Computed values

compound; space group; method; result
WSSe; P-6m2, No. 187; GFN1-xTB (tight binding); cell volume (Z = 2) 107.1 Å³
Ca2Nb2O7; Pna21; r²SCAN; "cell volume 569.8 Å³; number of atoms in the cell 44; volume per atom 12.95 Å³"
InCuAu; F-43m, No. 216; LDA; "cell volume 227.7 Å³; number of formula units Z 4; volume per atom 18.98 Å³"
ZnPt6Nb; Cmmm, No. 65; PET-OMat-S (machine-learned potential); "cell volume 748.0 Å³; number of formula units Z 6"
Bi2WO6 (bismuth tungstate); C2/m, No. 12; GGA-PBEsol; "cell volume 495.4 Å³; number of formula units Z 4"
AlIn2As3; I4/mmm, No. 139; r²SCAN; "cell volume 257.8 Å³; number of formula units Z 2"
Co11Th3B4; P6/mmm, No. 191; r²SCAN; "cell volume 219.8 Å³; number of atoms in the cell 18"
K2H2SSe; Pm, No. 6; r²SCAN; cell volume (Z = 1) 147.1 Å³
trigonal strontium digermanide; -; HSE06+D3; cell volume (Z = 1) 72.21 Å³
DyInO3; R-3; r²SCAN; "cell volume (hexagonal axes) 408.6 Å³; number of formula units Z 6"
Pb4SeSTe2; P2/m, No. 10; GGA-PBEsol; "cell volume 240.6 Å³; number of atoms in the cell 8; volume per atom 30.07 Å³"
scheelite-type strontium molybdate; -; r²SCAN; "cell volume 350.9 Å³; number of formula units Z 4; volume per atom 14.62 Å³"